Calculated properties

Formula & Space group & Functional & Result \\
\hline
TiI2Cl & Amm2 & r2SCAN+U+rVV10 & electron effective mass m$_{e}$* along the a direction 3.2 m₀; m$_{e}$*[010] 24 m₀; effective electron mass in the c direction 36 m₀ \\
BaYCrO$_{4}$ & Pnma, no. 62 & r2SCAN+U & m$_{e}$*[010] 3.0 m₀; effective electron mass in the c direction 4.1 m₀ \\
RbUGeO$_{5}$ & C2/c, no. 15 & r2SCAN+U & m$_{e}$*[010] 2.2 m₀; effective electron mass at 14° to the a direction 3.5 m₀; electron effective mass along a direction 14° from the reciprocal axis c* 8.0 m₀ \\
Tb$_{4}$Si$_{2}$O$_{7}$S$_{3}$ & I4$_{1}$/amd, no. 141 & DFT-r2SCAN & m$_{e}$* (∥ ab) 2.2 m₀; effective electron mass in the c direction 1.0 m₀ \\
C13H12Br2N4OPb & P-1 & r2SCAN+rVV10 & m$_{e}$* (2° from [1$\bar{1}$1]) 1.4 m₀; m$_{e}$* (17° from [1$\bar{1}$$\bar{1}$]) 5.3 m₀; m$_{e}$* (23° from [110]) 20 m₀ \\
RaBe$_{3}$O$_{4}$ & P$\bar{6}$2c, no. 190 & DFT-r2SCAN & m$_{e}$* (∥ ab) 0.38 m₀; effective electron mass in the c direction 0.57 m₀ \\
C11H13Cl2N3OPt & P-1 & r2SCAN+rVV10 & m$_{e}$* (10° from [101]) 3.9 m₀; m$_{e}$* (7° from [10$\bar{1}$]) 4.9 m₀; electron effective mass at 7° from the normal to the ac plane 40 m₀ \\
Li$_{4}$AlAsO$_{6}$ & C2, no. 5 & DFT-r2SCAN & electron effective mass m* along a direction tilted 14° from the reciprocal axis a* 0.64 m₀; m$_{e}$*[010] 0.69 m₀; electron mass 14° off the c-axis 1.1 m₀ \\
Yb$_{2}$WO$_{6}$ & P2/c, no. 13 & DFT-r2SCAN & effective electron mass at 5° to the a direction 42 m₀ \\
wurtzite aluminum phosphide & - & DFT-r2SCAN & m$_{e}$* (∥ ab) 0.24 m₀; effective electron mass in the c direction 1.0 m₀ \\
Sn2SeS3 & Pm & r2SCAN+rVV10 & effective electron mass in the c direction 0.35 m₀; m$_{e}$*[010] 0.53 m₀; electron effective mass m$_{e}$* along the a direction 0.94 m₀ \\
Co(PO4)(OH) & P-1 & r2SCAN+U & m$_{e}$* (25° from [110]) 4.8 m₀; m$_{e}$* (12° from [1$\bar{1}$1]) 12 m₀; m$_{e}$* (11° from [1$\bar{1}$$\bar{1}$]) 18 m₀ \\